{"compound": "magnesium zinc oxide (Mg₂ZnO₃)", "space_group": "P3̄m1, No. 164", "method": "r2SCAN meta-GGA", "unit cell volume (6 atoms) [Å³]": 56.46}
{"compound": "rubidium zinc plutonium fluoride (RbZnPuF₆)", "space_group": "Imma, No. 74", "method": "r²SCAN+U", "unit cell volume [Å³]": 587.2, "number of atoms in the cell": 36}
{"compound": "copper palladium oxide (CuPd₃O₆)", "space_group": "R3, No. 146", "method": "r2SCAN meta-GGA", "unit cell volume (hexagonal axes, Z = 3) [Å³]": 325.5}
{"compound": "Pb₄CdTeSe₄", "space_group": "I4/m, No. 87", "method": "DFT (PBEsol)", "unit cell volume (Z = 2) [Å³]": 563.5}
{"compound": "actinium copper oxide (Ac₂CuO₄)", "space_group": "I4/mmm, No. 139", "method": "r2SCAN meta-GGA", "unit cell volume [Å³]": 629.6, "number of atoms in the cell": 42}
{"compound": "Al₂SeSTe", "space_group": "Cc, No. 9", "method": "WC", "unit cell volume (Z = 4) [Å³]": 526.5, "volume per atom [Å³]": 26.32}
{"compound": "Pu₂Br₂F₃", "space_group": "C2/m, No. 12", "method": "r²SCAN+U", "unit cell volume [Å³]": 281.8, "number of atoms in the cell": 14}
{"compound": "NbWMo2Se8", "space_group": "P3m1", "method": "GFN1-xTB (tight binding)", "unit cell volume [Å³]": 228.2, "number of formula units Z": 1}
{"compound": "titanium molybdenum sulfide (TiMo₆S₈)", "space_group": "R3̄, No. 148", "method": "r2SCAN meta-GGA", "unit cell volume (hexagonal axes) [Å³]": 792.0, "number of atoms in the cell": 45, "volume per atom [Å³]": 17.60}
{"compound": "LiCrO2", "space_group": "I41/amd", "method": "r²SCAN+U", "unit cell volume [Å³]": 136.2, "number of formula units Z": 4}
{"compound": "cesium silver indium antimonide (CsAg₂InSb₂)", "space_group": "P3̄m1, No. 164", "method": "r²SCAN+rVV10", "unit cell volume (6 atoms) [Å³]": 177.5}
{"compound": "silver zinc sulfide (Ag₄ZnS₃)", "space_group": "P1, No. 1", "method": "r²SCAN+rVV10", "unit cell volume [Å³]": 604.8, "number of formula units Z": 4}
{"compound": "rhombohedral AgTaO₃", "space_group": "R3c, No. 161", "method": "vdW-DF3-opt2", "unit cell volume (hexagonal axes) [Å³]": 364.5, "number of atoms in the cell": 30}
{"compound": "Ca4SnGeS6", "space_group": "C2/m", "method": "r2SCAN meta-GGA", "unit cell volume [Å³]": 552.3, "number of atoms in the cell": 24, "volume per atom [Å³]": 23.01}
{"compound": "Ca-Ag compound Ca₂Ag", "space_group": "I4/mcm, No. 140", "method": "r²SCAN+SOC", "unit cell volume (12 atoms) [Å³]": 372.5, "volume per atom [Å³]": 31.04}
{"compound": "HfS2Br2", "space_group": "P-1", "method": "r²SCAN+rVV10", "unit cell volume (Z = 2) [Å³]": 259.0}
{"compound": "KZr₂Ir₃Pd₂Al₂SbAs", "space_group": "P3m1, No. 156", "method": "r2SCAN meta-GGA", "unit cell volume [Å³]": 230.4, "number of atoms in the cell": 12, "volume per atom [Å³]": 19.20}
{"compound": "Pb2SiS4", "space_group": "P21", "method": "DFT (PBE)", "unit cell volume (Z = 2) [Å³]": 382.1}
{"compound": "Pd-Pt compound PdPt₅", "space_group": "C2/m, No. 12", "method": "BEEF-vdW", "unit cell volume [Å³]": 190.5, "number of formula units Z": 2, "volume per atom [Å³]": 15.87}
{"compound": "Pt-In compound Pt₃In", "space_group": "I4/mmm, No. 139", "method": "DFT (PBEsol)", "unit cell volume (8 atoms) [Å³]": 128.3}
{"compound": "tin carbide (Sn₇C₃)", "space_group": "Imm2, No. 44", "method": "r2SCAN meta-GGA", "unit cell volume [Å³]": 455.1, "number of atoms in the cell": 20}
{"compound": "Sc-Pd compound ScPd₂", "space_group": "Pnma, No. 62", "method": "r2SCAN meta-GGA", "unit cell volume (Z = 4) [Å³]": 196.4}
{"compound": "Ta2FeCo2", "space_group": "Immm", "method": "EAM (force field)", "remark": "doubtful: it relaxed to a cell whose proportions differ from the given one's by over 8%", "unit cell volume [Å³]": 137.1, "number of atoms in the cell": 10, "volume per atom [Å³]": 13.71}
{"compound": "HfZr2Pt4Bi4", "space_group": "I-42m", "method": "MACE-MPA-0 (machine-learned potential)", "unit cell volume [Å³]": 555.4, "number of formula units Z": 2}
{"compound": "Fe5Co", "space_group": "Cmmm", "method": "r2SCAN meta-GGA", "unit cell volume (12 atoms) [Å³]": 138.6, "volume per atom [Å³]": 11.55}
{"compound": "AgCuAs₂S₂", "space_group": "Pmn2₁, No. 31", "method": "PET-OMat-S (machine-learned potential)", "unit cell volume [Å³]": 261.0, "number of atoms in the cell": 12, "volume per atom [Å³]": 21.75}
{"compound": "C₈H₁₆N₄O₂", "space_group": "P2₁/c, No. 14", "method": "r²SCAN+rVV10", "unit cell volume [Å³]": 439.2, "number of formula units Z": 2, "volume per atom [Å³]": 7.320}
{"compound": "fcc Li", "method": "DFT (PBE)", "unit cell volume (4 atoms) [Å³]": 81.33, "volume per atom [Å³]": 20.33}
{"compound": "CaIn2SiGe", "space_group": "C2/m", "method": "BEEF-vdW", "unit cell volume (Z = 4) [Å³]": 515.3}
{"compound": "Zr-Fe-Pd compound Zr₂FePd", "space_group": "P4/mmm, No. 123", "method": "DFT (PBEsol)", "unit cell volume (4 atoms) [Å³]": 67.21, "volume per atom [Å³]": 16.80}
{"compound": "WTi", "space_group": "Imma", "method": "DFT (PBE)", "unit cell volume [Å³]": 130.5, "number of atoms in the cell": 8}
{"compound": "zinc selenide (ZnSe)", "space_group": "P4₂/mnm, No. 136", "method": "optB88-vdW", "unit cell volume [Å³]": 201.9, "number of atoms in the cell": 8}